First-principles data

tetragonal Y2Zn4Ga3Al in P-4m2, #115 by DFT-r2SCAN → absorptive part ε2 of the interband dielectric function averaged from 800 to 2500 nm 26
tetragonal Y2PdIn in P4/mmm, #123 by DFT-r2SCAN → absorptive part ε2 of the interband dielectric function averaged from 800 to 2500 nm 25
rhombohedral Ta3V8Ir in R3m, #160 by DFT-r2SCAN → absorptive part ε2 of the interband dielectric function averaged from 800 to 2500 nm 48
tetragonal Ba2CaPt4Sb3 in P-4m2, #115 by r2SCAN+rVV10 → absorptive part ε2 of the interband dielectric function averaged from 800 to 2500 nm 22
orthorhombic DyCoSi in Pnma, #62 by DFT-r2SCAN → absorptive part ε2 of the interband dielectric function averaged from 800 to 2500 nm 27
orthorhombic Ca5Cu2Sn5 in Immm, #71 by DFT-r2SCAN → absorptive part ε2 of the interband dielectric function averaged from 800 to 2500 nm 21
orthorhombic CoInGa2 in Cmcm, #63 by DFT-r2SCAN → absorptive part ε2 of the interband dielectric function averaged from 800 to 2500 nm 28
Ir2NbSi in Cmcm by DFT-r2SCAN → absorptive part ε2 of the interband dielectric function averaged from 800 to 2500 nm 25
Y2MgRu2 in P4/mbm by DFT-r2SCAN → absorptive part ε2 of the interband dielectric function averaged from 800 to 2500 nm 37
monoclinic Nb8Sn2Ge in C2/m, #12 by DFT-r2SCAN → absorptive part ε2 of the interband dielectric function averaged from 800 to 2500 nm 44
Pt7Cu2 in P-31m by DFT-r2SCAN → absorptive part ε2 of the interband dielectric function averaged from 800 to 2500 nm 56